DFT results

Q: What does PET-OMat-S (machine-learned potential) give for MnFe2Ni8 (No. 12)?
A: The cell volume V is 245.1 Å³, the number of atoms in the cell is 22 and the volume per atom is 11.14 Å³.

Q: What does r2SCAN give for ZrFeCo4Al2 (No. 141)?
A: The cell volume V (Z = 4) is 402.6 Å³.

Task: estimate the PET-OMAD-S+D3(BJ) (machine-learned potential) result for ordered Ga0.5Al0.5Se0.75S0.25 (No. 156).
Answer: cell volume V 357.9 Å³, number of atoms in the cell 16 and volume per atom 22.37 Å³

Task: estimate the CHGNet 0.3.0+D3(BJ) (machine-learned potential) result for phosphorus trihydride (No. 40).
Answer: cell volume V 179.2 Å³ and number of atoms in the cell 16

Task: estimate the PET-MAD-S 1.6 (machine-learned potential) result for zincblende tin carbide (No. 216).
Answer: cell volume V (Z = 4) 128.8 Å³

Q: What does PBEsol give for Pd2Au3Cu2Si3 (No. 10)?
A: The cell volume V is 151.7 Å³ and the number of formula units Z is 1.

Q: What does HSE06 give for In3Cu2Co2Sb3 (No. 156)?
A: The cell volume V is 193.5 Å³, the number of formula units Z is 1 and the volume per atom is 19.35 Å³.

Task: estimate the HSE06 result for Mg2YSbO6 (R3).
Answer: cell volume V (hexagonal axes, Z = 3) 349.1 Å³ and volume per atom 11.64 Å³

Task: estimate the PBEsol result for NaTlS2 (No. 12).
Answer: cell volume V 175.2 Å³, number of atoms in the cell 8 and volume per atom 21.90 Å³

Q: What does PBE give for ScTaB4 (No. 47)?
A: The cell volume V is 56.54 Å³, the number of atoms in the cell is 6 and the volume per atom is 9.423 Å³.

Q: What does PBEsol give for SrMgAgSn2 (No. 119)?
A: The cell volume V (10 atoms) is 257.4 Å³.

Q: What does PBEsol give for Y2Sc3GaN6 (No. 6)?
A: The cell volume V is 143.7 Å³, the number of formula units Z is 1 and the volume per atom is 11.97 Å³.

Task: estimate the r2SCAN result for LiYAlVN4 (No. 82).
Answer: cell volume V (16 atoms) 187.0 Å³ and volume per atom 11.69 Å³

Q: What does revTPSS give for Ir3Cu (No. 221)?
A: The cell volume V (4 atoms) is 54.08 Å³.

Task: estimate the r2SCAN+rVV10 result for LiSr2CuO4 (P4/mmm).
Answer: cell volume V 103.6 Å³ and number of formula units Z 1

Q: What does r2SCAN give for α-quartz SiO2 (P3221)?
A: The cell volume V is 113.6 Å³, the number of formula units Z is 3 and the volume per atom is 12.62 Å³.